{"compound": "Ir1 Nb1 W2", "space_group": "P42/mmc, #131", "method": "PBEsol+DMFT", "electronic heat capacity coefficient γ [mJ/(mol K²)]": 11.276}
{"compound": "Au3In", "space_group": "Pm-3m", "method": "GGA-PBEsol", "lowest optical phonon at the zone centre (negative if imaginary) [cm⁻¹]": 54.86, "mean linear thermal expansion coefficient at 300 K [10⁻⁶/K]": 22.83, "mean Grüneisen parameter at 300 K": 4.229, "heat capacity at constant pressure at 300 K [J/(mol K)]": 107.84, "entropy at 298.15 K [J/(mol K)]": 210.20}
{"compound": "Ba1 Ca2 Pt2", "space_group": "I4/mmm, #139", "method": "r²SCAN", "energy above hull [meV/atom]": 63, "cohesive energy [eV/atom]": 4.33, "states at Fermi level [per eV per atom]": 0.54, "unenhanced Sommerfeld coefficient [mJ/(mol K²)]": 6.40, "density [g/cm³]": 7.24, "formation energy with spin-orbit coupling [eV/atom]": -0.770}
{"compound": "In1 Mg2 N4 P1", "space_group": "Pmn21, #31", "method": "r²SCAN", "isochoric heat capacity (50 K) [J/(mol K)]": 12.8, "isochoric heat capacity (100 K) [J/(mol K)]": 40.8, "isochoric heat capacity (200 K) [J/(mol K)]": 95.2, "isochoric heat capacity (298 K) [J/(mol K)]": 132.0, "isochoric heat capacity (600 K) [J/(mol K)]": 176.0, "isochoric heat capacity (1000 K) [J/(mol K)]": 190.4}
{"compound": "Ge2 Ni3 Sn1", "space_group": "P6/mmm, #191", "method": "PBEsol+DMFT", "electronic heat capacity coefficient γ [mJ/(mol K²)]": 10.188}
{"compound": "Fe1 Sc5 Zn4(110) slab", "space_group": "P4/mmm, #123", "system": "6.8 Å film", "method": "PBEsol+DMFT", "electronic heat capacity coefficient γ [mJ/(mol K²)]": 27.84}
{"compound": "Cu1 Ge1 Sc1", "space_group": "P-62m, #189", "method": "r²SCAN", "vibrational entropy (50 K) [J/(mol K)]": 6.3, "vibrational entropy (100 K) [J/(mol K)]": 27.6, "vibrational entropy (200 K) [J/(mol K)]": 66.6, "vibrational entropy (298 K) [J/(mol K)]": 93.6, "vibrational entropy (600 K) [J/(mol K)]": 144.0, "vibrational entropy (1000 K) [J/(mol K)]": 181.8}
{"compound": "Ag1 Pd2 Tl1", "space_group": "P4/mmm, #123", "method": "r²SCAN", "energy above hull [meV/atom]": 0.0, "cohesive energy [eV/atom]": 3.49, "states at Fermi level [per eV per atom]": 0.15, "unenhanced Sommerfeld coefficient [mJ/(mol K²)]": 1.44, "density [g/cm³]": 12.65, "formation energy with spin-orbit coupling [eV/atom]": -0.208}
{"compound": "Au1 Ni1 Sb10 Sn8", "space_group": "Cmmm, #65", "method": "PBEsol+DMFT", "electronic heat capacity coefficient γ [mJ/(mol K²)]": 28.84}
{"compound": "Mo1 Ru4 Sc3", "space_group": "P4/mmm, #123", "method": "r²SCAN", "energy above hull [meV/atom]": 60, "cohesive energy [eV/atom]": 5.81, "states at Fermi level [per eV per atom]": 0.41, "unenhanced Sommerfeld coefficient [mJ/(mol K²)]": 7.76, "density [g/cm³]": 8.31}
{"compound": "MnAgAu2", "space_group": "Fm-3m", "method": "r²SCAN", "energy above hull [meV/atom]": 58, "cohesive energy [eV/atom]": 3.41, "states at Fermi level [per eV per atom]": 0.30, "unenhanced Sommerfeld coefficient [mJ/(mol K²)]": 2.80, "density [g/cm³]": 13.54, "formation energy with spin-orbit coupling [eV/atom]": -0.175}
{"compound": "Mg7 O24 Si8", "space_group": "C2/m, #12", "method": "r²SCAN", "vibrational entropy (50 K) [J/(mol K)]": 20, "vibrational entropy (100 K) [J/(mol K)]": 94, "vibrational entropy (200 K) [J/(mol K)]": 316, "vibrational entropy (298 K) [J/(mol K)]": 534, "vibrational entropy (600 K) [J/(mol K)]": 1053, "vibrational entropy (1000 K) [J/(mol K)]": 1505}